tetragonal CsRbCd2Bi2 (space group P4mm) | PET-MAD-S 1.6 (machine-learned potential) | B0: 17 GPa
tetragonal Ba2CuIrO6 (space group I4/m) | r2SCAN | phonon contribution to the Helmholtz free energy (T = 50 K): 52 meV atom⁻¹ | phonon contribution to the Helmholtz free energy (T = 100 K): 50 meV atom⁻¹ | phonon contribution to the Helmholtz free energy (T = 200 K): 37 meV atom⁻¹ | phonon contribution to the Helmholtz free energy (T = 298 K): 15 meV atom⁻¹ | phonon contribution to the Helmholtz free energy (T = 600 K): -91 meV atom⁻¹ | phonon contribution to the Helmholtz free energy (T = 1000 K): -288 meV atom⁻¹
trigonal TlHgSbCl6 (space group P-31c) | r2SCAN+rVV10 | average atomic basin volume of thallium from Bader analysis: 32.6 Å^3 | average atomic basin volume of mercury from Bader analysis: 19.9 Å^3 | average atomic basin volume of antimony from Bader analysis: 18.8 Å^3 | average atomic basin volume of chlorine from Bader analysis: 33.0 Å^3
tetragonal Cu2BeSiS4 (space group I-4) | r2SCAN | D_calc: 3.67 g/cm³ | decomposition energy (negative if stable): -14 meV atom⁻¹ | cohesion energy: 4.25 eV per atom
BaCa2Mg9 (space group R-3m) | r2SCAN | absorption cross section per unit volume of a small sphere in water from 400 to 700 nm: 24 μm²/μm³ | absorption cross section per unit volume of a small sphere in water from 700 to 1350 nm: 3.5 μm²/μm³
rhombohedral GeSe (space group R-3m), 300 K | r2SCAN+rVV10 | heat-carrier mean free path (median): 29 nm | median group velocity of heat-carrying phonons: 2.0 km/s | median lifetime of heat-carrying phonons: 12 ps
Nd(HSeO3)(SeO3)·2H2O (space group P212121) | r2SCAN+rVV10 (remark: 4f levels left out) | E_above_hull: 0.0 meV atom⁻¹ | D_calc: 3.85 g/cm³
P21/c La2SiO5(010) on Cmce P(010) | r2SCAN+rVV10 | work of separation: 0.421 J m-2 | shortest nearest-neighbour distance across the interface: 1.82 angstrom | potential step due to the interface dipole: -0.673 eV
hexagonal TaSiSe2 (space group P63/mmc) | BEEF-vdW | E_form: -0.2 eV per atom
tetragonal Fe6GaSi (space group P4/mmm) | PBEsol | E_form: -0.2 eV per atom
monoclinic MgVBr4 (space group P2/m) | HSE06 | computed energy gap: 4.3 eV
rhombohedral Mn2CoAs3 (space group R-3m) | r2SCAN | B0: 104 GPa